TiN(001) on La2SiO5(100) (X1 oxyorthosilicate structure); r2SCAN+rVV10 (remark: this method failed a lab check: a work of adhesion's change between two substrates); separation work: 1.16 J/m^2; work of adhesion W_ad (at most 2γ_metal): 1.16 J/m^2; wetting angle θ: 111 °
hexagonal NbSi2(10-10) grown on cubic InSb(110); r2SCAN+rVV10 (remark: this method failed a lab check: work of separation); ideal work of separation (W_sep): 1.60 J/m^2
monoclinic Pb2O3(10-2) grown on orthorhombic PbZrO3(011); r2SCAN+rVV10; ideal work of separation (W_sep): 1.15 J/m^2; shortest distance across the interface: 2.15 Å; dipole potential step across the interface: -0.506 eV
C49 ZrSi2(001) grown on tetragonal NbPd3(101); r2SCAN+rVV10; ideal work of separation (W_sep): 3.69 J/m^2; shortest distance across the interface: 2.26 Å; contact potential difference: -0.31 eV
α-Al(100) grown on trirutile ZnSb2O6(100); r2SCAN+rVV10 (remark: this method failed a lab check: work of separation); ideal work of separation (W_sep): 3.49 J/m^2
α-Ta(110) grown on hexagonal YCuO2(10-10); r2SCAN+rVV10 (remark: this method failed a lab check: work of separation); ideal work of separation (W_sep): 2.41 J/m^2
orthorhombic Pd2B(010) grown on orthorhombic GeSe(100); r2SCAN+rVV10 (remark: this method failed a lab check: work of separation); ideal work of separation (W_sep): 1.27 J/m^2
I4/mcm CuAl2(211) on F-43m AlSb(110); r2SCAN+rVV10 (remark: this method failed a lab check: work of separation); ideal work of separation (W_sep): 1.18 J/m^2
tetragonal BaNb4O6(001) grown on hexagonal Ti(10-10); r2SCAN+rVV10; ideal work of separation (W_sep): 3.18 J/m^2; shortest distance across the interface: 1.95 Å; contact potential difference: -0.64 eV
P-4m2 AlInP2(112) [zincblende (110)] on Fm-3m LiF(100), fit 2; r2SCAN+rVV10; ideal work of separation (W_sep): 0.399 J/m^2; shortest distance across the interface: 1.81 Å; dipole potential step across the interface: 1.91 eV
Pm-3m LaPb3(110) on Im-3m Ta(110); r2SCAN+rVV10; ideal work of separation (W_sep): 2.28 J/m^2; shortest distance across the interface: 2.87 Å; contact potential difference: -0.987 eV
cubic ZnFe2O4(100) grown on cubic CoCr2O4(100); r2SCAN+rVV10; ideal work of separation (W_sep): 5.02 J/m^2; shortest distance across the interface: 1.94 Å; dipole potential step across the interface: 0.297 eV
P4mm PbTiO3(210) on P63/mmc SrAgP(10-10); r2SCAN+rVV10; ideal work of separation (W_sep): 0.94 J/m^2; shortest distance across the interface: 2.36 Å; dipole potential step across the interface: -0.03 eV
CsCl-type LiTl(100) grown on orthorhombic Rb2Se3(010); r2SCAN+rVV10 (remark: this method failed a lab check: work of separation); ideal work of separation (W_sep): 1.06 J/m^2
C15 LuIr2(100) grown on fcc Cu(100), fit 4; r2SCAN+rVV10; ideal work of separation (W_sep): 3.86 J/m^2; shortest distance across the interface: 2.59 Å; contact potential difference: 0.391 eV
tetragonal TiAlN2(001) [rock salt (100)] grown on rhombohedral InF3(01-12); r2SCAN+rVV10 (remark: this method failed a lab check: work of separation); ideal work of separation (W_sep): 2.35 J/m^2
Sc(0001)/LaPO4(010) (monazite type) interface; r2SCAN+rVV10 (remark: this method failed its lab check); separation work: 1.04 J/m^2; work of adhesion W_ad (at most 2γ_metal): 1.04 J/m^2; wetting angle θ: 108 °
tetragonal InGaSb2(001) [zincblende (100)] grown on tetragonal BiOBr(001); r2SCAN+rVV10; ideal work of separation (W_sep): 0.19 J/m^2; shortest distance across the interface: 3.60 Å
orthorhombic Nb3B4(001) grown on orthorhombic NiSi(011); r2SCAN+rVV10; ideal work of separation (W_sep): 4.12 J/m^2; shortest distance across the interface: 2.12 Å; contact potential difference: -0.945 eV
cubic BaMoO3(100) grown on cubic AlSb(100); r2SCAN+rVV10 (remark: this method failed a lab check: work of separation); ideal work of separation (W_sep): 1.17 J/m^2
TaN(10-10) [P-6m2] grown on cubic BeS(110); r2SCAN+rVV10 (remark: this method failed a lab check: work of separation); ideal work of separation (W_sep): 0.328 J/m^2
olivine-type Ca2GeO4(100) grown on rhombohedral RbPrSe2(10-11); r2SCAN+rVV10; ideal work of separation (W_sep): 0.70 J/m^2; shortest distance across the interface: 2.51 Å; dipole potential step across the interface: -1.27 eV
I4/mmm Pt2Si(100) on C2/c Ba2ZnO3(001); r2SCAN+rVV10 (remark: this method failed a lab check: work of separation); ideal work of separation (W_sep): 1.45 J/m^2
α-Al(110) grown on β-BaCu4S3(011); r2SCAN+rVV10 (remark: this method failed a lab check: work of separation); ideal work of separation (W_sep): 1.43 J/m^2
cubic Mg2Sn(111) grown on hexagonal CdSe(10-10); r2SCAN+rVV10; ideal work of separation (W_sep): 0.70 J/m^2; shortest distance across the interface: 2.58 Å; dipole potential step across the interface: -1.35 eV
orthorhombic RuSb2(101) grown on tetragonal CaO2(001); r2SCAN+rVV10; ideal work of separation (W_sep): 1.73 J/m^2; shortest distance across the interface: 1.91 Å; dipole potential step across the interface: 0.09 eV
Fm-3m LaTe(100) on F-43m CdS(110); r2SCAN+rVV10 (remark: this method failed a lab check: work of separation); ideal work of separation (W_sep): 1.02 J/m^2
fcc Au(111) grown on cubic CdSe(111)A, fit 4; r2SCAN+rVV10 (remark: this method failed a lab check: work of separation); ideal work of separation (W_sep): 1.03 J/m^2
Fm-3m HfC(100) on P6/mmm HfB2(10-11); r2SCAN+rVV10; ideal work of separation (W_sep): 2.48 J/m^2; shortest distance across the interface: 1.67 Å; contact potential difference: -0.235 eV
Ga(010)/HfO2(110) (polar orthorhombic hafnia structure) interface; r2SCAN+rVV10 (remark: this method failed a lab check: a work of adhesion's change between two substrates); separation work: 1.09 J/m^2; work of adhesion W_ad (at most 2γ_metal): 1.09 J/m^2
trigonal Sm2O2S(0001) grown on cubic GaAs(111)A, fit 2; r2SCAN+rVV10; ideal work of separation (W_sep): 1.42 J/m^2; shortest distance across the interface: 1.99 Å; dipole potential step across the interface: -1.11 eV
hexagonal Hf(10-11) grown on orthorhombic LaOS(201); r2SCAN+rVV10 (remark: this method failed a lab check: work of separation); ideal work of separation (W_sep): 3.63 J/m^2